First-principles data

- tetragonal Mn1 Pd8 [I4/mmm], ferromagnetic (101) sheets with alternating magnetization: OFR2 density of electronic states g(E) within roughly 0.4 eV on either side of the Fermi level 1.230 states/eV per atom, largest local magnetic moment (spin contribution) 3.941 Bohr magnetons
- kononovite (NaMg(SO4)F): r2SCAN absolute value of eQV_zz/h at the magnesium nucleus 13.2 MHz, highest NQR transition frequency for Mg 3.90 MHz, EFG Vzz (S) 0.46 ×10²¹ V/m², quadrupole asymmetry parameter for sulfur 0.51, absolute value of eQV_zz/h at the sulfur nucleus 0.773 MHz, highest NQR transition frequency for S 0.403 MHz
- monoclinic Ra6 S5 [C2/m]: r2SCAN+rVV10 number of interstitial electrons per formula unit 0.59
- orthorhombic C2 Hf4 Si1 [Cmcm]: r2SCAN bare conduction-electron plasma energy Ep 3.52 eV, lowest unscreened intraband plasma energy over electric-field directions 2.83 eV, lowest bulk plasmon energy 19.64 eV, opaque-surface solar absorptance α_sol 51 %, daylight transmittance of a 10 nm film 33 %, hyperbolic bandwidth 0.00 eV
- interface between Zr3Cu4Si2 and Ge(110): r2SCAN interface energy per unit area 0.37 J/m^2
- monoclinic As1 Cu1 S4 [C2/m]: rev-vdW-DF2 mean atomic volume 18.4 Å³/atom
- monoclinic Br2 Cd1 Cu2 I2 [P2]: r2SCAN+rVV10 calculated band gap Eg 1.31 eV
- cubic Cu1 Ir1 Mg1 Sn1 [F-43m]: r2SCAN density of states at the Fermi level 0.38 per eV per atom
- monoclinic Ag1 S3 Sr1 Y1 [C2/m]: r2SCAN + spin-orbit coupling Seebeck coefficient α (undoped, direction of maximum σ, T = 900 K) -52 uV/K, intrinsic S at T = 600 K along the principal axis with the second-largest σ -316 uV/K, intrinsic S at T = 900 K along the principal axis with the second-largest σ -255 uV/K, 600 K undoped thermopower along the axis of third-highest σ -1059 uV/K, 900 K undoped thermopower along the axis of third-highest σ -701 uV/K
- junction between PbSnO3 and SrSnO3, pseudomorphic on BaSnO3(001): a dielectric-dependent hybrid + spin-orbit coupling band offset VBM(PbSnO3) − VBM(SrSnO3) 0.997 eV, calculated band gap of PbSnO3 2.99 eV, calculated band gap of SrSnO3 3.93 eV
- triclinic Ag1 C2 F6 O6 S2 [P-1], atomically thin sheet, 1L nanosheet: HSE06+D3(BJ) (remark: doubtful) work function φ 7.46 eV
- monoclinic Cu1 Ni2 Sc2 [C2/c]: r2SCAN ε1 at 633 nm -2.2, imaginary permittivity ε″ at 633 nm 20